tetragonal Bi₄Sc₅Sn [I4/m] | r2SCAN+rVV10 | E above hull 54 meV per atom | cohesive energy of the solid 4.26 eV atom⁻¹ | electronic density of states at the Fermi level N(E_F) 0.25 per eV per atom | band value of the electronic specific heat coefficient 5.9 mJ/(mol K²) | density 7.39 g cm⁻³ | ΔE_f with SOC -0.778 eV atom⁻¹